Calculated properties

When V3MoRu (space group C2/m) is calculated with DFT (r2SCAN), the formation enthalpy is -0.3 eV per atom.

We ran AM05 on W3Au (space group Pm-3n, No. 223) (remark: doubtful) and found that its near-Fermi-level density of states (DOS, window half-width ≈ 0.2 eV) is 0.625 states/eV per atom.

When Ag4HfTe4 (space group I-42m) is calculated with r2SCAN+rVV10, the average volume per atom is 30 Å³ per atom.

When CsLi3Sr4Cl12 (space group Im-3) is calculated with r2SCAN+rVV10, the electron effective mass m* is 0.43 m_0.

When Sr(N3)F (space group P21/m, No. 11) is calculated with DFT (r2SCAN) (remark: has imaginary modes; without LO-TO splitting), the highest-frequency Γ mode without LO–TO splitting is 2181 cm^-1.

When the point defect V_Mg in Ag2MgGeO4 (space group I-4, No. 82) is calculated with hybrid DFT (HSE06), the charge-state transition level (2−/1−) referenced to the VBM is 1.20 eV and the charge-state transition level (2−/1−) under the CBM is 0.78 eV.

When P-4m2 AlInP2(112) [zincblende (110)] on I-42d ZnGeAs2(110), fit 2 is calculated with r2SCAN+rVV10 with HSE06 band edges (remark: not checked against measurements), the valence-band offset (AlInP2 minus ZnGeAs2) is -0.77 eV and the conduction-band offset (AlInP2 minus ZnGeAs2) is 0.40 eV.

When W (100) (Im-3m)/Ni2Si (100) (Pnma), coincidence cell 2 is calculated with r2SCAN+rVV10, the ideal work of separation (W_sep) is 5.54 J/m², the minimum interfacial distance is 2.39 Å and the contact potential difference V_CPD is -0.407 eV.

We ran HSE06, on the structure from r2SCAN, of the electrons alone, at long wavelengths on CdSc2O4 (space group Pnma, No. 62) and found that its HSE06 refractive index is 2.090 and its HSE06 birefringence is 0.057.

When PrNHCl (space group P63mc, No. 186) is calculated with DFT (r2SCAN), the electron density-of-states effective mass is 2.2 m_0, the effective density of states at the conduction band edge at room temperature is 8.2e+19 per cm³, the gap to the next-higher conduction band is 0.00 eV, the hole effective mass mh* is 3.2 m_0, the hole DOS effective mass is 8.0 m_0 and the effective density of states in the valence band at room temperature is 5.6e+20 per cm³.

We ran a hydrogen-like model (on r2SCAN's band mass) on the point defect Ag_i in In3GaO6 (space group Ia-3, No. 206) (remark: a hydrogen-like estimate) and found that its donor ionization energy is 0.02 eV.

We ran PET-OMat-S (machine-learned potential) on Hf3TaO (space group Pm-3m, No. 221) (uniaxial strain ε = +3% along [110]) and found that its average volume per atom is 18 Å³ per atom.

When KRbMg2Bi2 (space group P4mm) is calculated with LAK, the calculated band-gap energy is 0.5 eV.

When Ti3NbC2N2 (space group P4mm, No. 99) (at the lattice parameters of Ti3VC2N2) is calculated with MS1, the near-Fermi-level density of states (DOS, window half-width ≈ 0.2 eV) is 0.345 states/eV per atom.

We ran r2SCAN with HSE06 band edges on the point defect Ru_Ti in Pb2ZrTiO6 (PZT 50/50) (space group R3m, No. 160) and found that its number of unpaired electrons (q = +4) is 0.00, its number of unpaired electrons (q = +3) is 1, its number of unpaired electrons (q = +2) is 2, its number of unpaired electrons (q = +1) is 3, its number of unpaired electrons (q = 0) is 2 and its number of unpaired electrons (q = -1) is 1.

When HgCrCl3 (space group R-3, No. 148) is calculated with r2SCAN+U+rVV10, the formation enthalpy is -1.1 eV per atom.